## monoclinic Pu2 Sc1 Se6 Tl3 (space group #12)
r²SCAN+rVV10 results
mean Bader atomic volume of thallium: 30.6 Å3
mean Bader atomic volume of scandium: 11.2 Å3
mean Bader atomic volume of plutonium: 21.5 Å3
mean Bader atomic volume of selenium: 32.5 Å3

## monoclinic Cl6 Mn2 Ni1 (space group #12)
r²SCAN+U+rVV10 results
mean Bader atomic volume of nickel: 10.3 Å3
mean Bader atomic volume of manganese: 11.1 Å3
mean Bader atomic volume of chlorine: 27.4 Å3

## LaMgPt2 (space group R-3m)
r²SCAN results
mean Bader atomic volume of lanthanum: 21.4 Å3
mean Bader atomic volume of magnesium: 6.1 Å3
mean Bader atomic volume of platinum: 29.4 Å3

## orthorhombic Ni1 Rh3 V2 (space group #65)
r²SCAN results
mean Bader atomic volume of vanadium: 9.4 Å3
mean Bader atomic volume of nickel: 11.2 Å3
mean Bader atomic volume of rhodium: 15.9 Å3

## monoclinic Cu2 Ge1 O3 (space group #9)
r²SCAN results
mean Bader atomic volume of copper: 13.8 Å3
mean Bader atomic volume of germanium: 8.0 Å3
mean Bader atomic volume of oxygen: 13.0 Å3

## Ba2TaWO6 (space group Fm-3m)
r²SCAN+U results
mean Bader atomic volume of barium: 21.4 Å3
mean Bader atomic volume of tantalum: 8.9 Å3
mean Bader atomic volume of tungsten: 12.4 Å3
mean Bader atomic volume of oxygen: 12.5 Å3

## orthorhombic Ba1 In2 La2 Se7 (space group #55)
r²SCAN+rVV10 results
mean Bader atomic volume of barium: 27.4 Å3
mean Bader atomic volume of lanthanum: 21.8 Å3
mean Bader atomic volume of indium: 18.5 Å3
mean Bader atomic volume of selenium: 31.8 Å3

## orthorhombic Au1 Sb2 Sn1 (space group #65)
r²SCAN+rVV10 results
mean Bader atomic volume of gold: 24.7 Å3
mean Bader atomic volume of tin: 24.8 Å3
mean Bader atomic volume of antimony: 26.1 Å3

## tetragonal copper(II) tantalate (space group #136)
r²SCAN results
mean Bader atomic volume of copper: 8.9 Å3
mean Bader atomic volume of tantalum: 9.0 Å3
mean Bader atomic volume of oxygen: 12.6 Å3

## cubic Ag1 F6 Na1 Rb2 (space group #225)
r²SCAN results
mean Bader atomic volume of rubidium: 24.5 Å3
mean Bader atomic volume of sodium: 7.6 Å3
mean Bader atomic volume of silver: 12.1 Å3
mean Bader atomic volume of fluorine: 15.2 Å3

## monoclinic Cr5 K1 S8 (space group #12)
r²SCAN results
mean Bader atomic volume of potassium: 21.4 Å3
mean Bader atomic volume of chromium: 9.5 Å3
mean Bader atomic volume of sulfur: 23.8 Å3

## orthorhombic rubidium cyanate (space group #46)
r²SCAN results
mean Bader atomic volume of rubidium: 26.1 Å3
mean Bader atomic volume of carbon: 6.9 Å3
mean Bader atomic volume of oxygen: 18.6 Å3
mean Bader atomic volume of nitrogen: 21.0 Å3